Formula	Symmetry	Case	Method	Remark	Result
Na2MnGa2O6	C2/m	-	r2SCAN+U	-	electron density-of-states effective mass 18 m₀; Nc at 300 K 2e+21 per cm³; energy distance to the next-lowest conduction band with the same spin orientation 0.02 eV; hole effective mass mh* 2.8 m₀; hole DOS mass mdh 3.3 m₀; VB effective density of states at 300 K 1.5e+20 per cm³
ScHgCsBr6	P312	-	hybrid DFT (HSE06)	-	calculated electronic band gap 3.27 eV
Bi3AsS6	Cmc2_1	holes	HSE06 + spin-orbit coupling	-	highest power factor normalised by the relaxation time at 300 K 20 ×10¹⁰ W/(m K² s); highest power factor normalised by the relaxation time at 600 K 28 ×10¹⁰ W/(m K² s); highest power factor normalised by the relaxation time at 900 K 32 ×10¹⁰ W/(m K² s)
K2In2Sb2O	C2/m	-	r2SCAN+rVV10	-	distance to the convex hull 52 meV/atom; cohesive energy (E_coh) 3.06 eV atom⁻¹; theoretical density 4.70 g/cm^3; SOC-corrected formation energy -0.837 eV atom⁻¹
TaLiS3	R3c	-	r2SCAN+D3(BJ)-ATM	-	lowest optical phonon frequency at Γ (imaginary shown as negative) 55.22 cm^-1
Al2Mg2BaN4	Cm	T = 600 K	DFT (r2SCAN)	-	cubic-to-harmonic force ratio in percent at classical thermal displacements 19; percent of heat-carrying phonon scattering due to four-phonon processes 9; percentage of lattice thermal conductivity from wave-like tunnelling 8
MnFeSe3	Cmc2_1	-	SevenNet-l3i5 (machine-learned potential)	without LO-TO splitting	highest optical phonon frequency at Γ 324 cm^-1
La2Y4Sb3N2	I4/mmm	-	r2SCAN+rVV10	-	real part ε1 of the complex permittivity for 633 nm light 8.2; imaginary part of the dielectric function at 633 nm 6.2